Calculated properties

## SrSnS3 in Pnma
r2SCAN results
unit cell volume: 459.6 Å³
number of atoms in the cell: 20

## Pd4GeSn in P-6m2
PBEsol results
cell volume V: 93.48 Å³
number of atoms in the cell: 6

## LuIrS3 in Pnma, orthorhombic
r²SCAN+rVV10 results
volume of the unit cell: 352.0 Å³
number of atoms in the cell: 20

## PtGe2 in Pnnm
r²SCAN-L results
unit cell volume (6 atoms): 108.7 Å³

## Co3Fe in C2/m
PBE results
unit cell volume: 89.14 Å³
number of formula units Z: 2

## Sc2Pb in P6_3/mmc, hexagonal
LDA results
conventional cell volume: 131.8 Å³
number of formula units Z: 2
volume per atom: 21.97 Å³

## FeGaCl6 in P2/c, monoclinic
r²SCAN+U results
cell volume V: 488.0 Å³
number of atoms in the cell: 16
volume per atom: 30.50 Å³

## InGaPAs in Pmm2, orthorhombic
LDA results
volume of the conventional unit cell: 93.69 Å³
number of formula units Z: 1

## YGaH6 in R-3m, rhombohedral
HISS results
conventional cell volume (hexagonal axes, Z = 3): 205.2 Å³

## RbK4CuAs2 in R-3m, rhombohedral
MACE-MPA-0 (machine-learned potential) results
conventional cell volume (hexagonal axes): 777.4 Å³
number of atoms in the cell: 24
volume per atom: 32.39 Å³

## InGeP in P3m1, trigonal
r2SCAN results
unit cell volume (Z = 2): 149.2 Å³

## MgTi4O8 in F-43m, cubic
PET-OMat-S (machine-learned potential) results
unit cell volume (52 atoms): 615.3 Å³
volume per atom: 11.83 Å³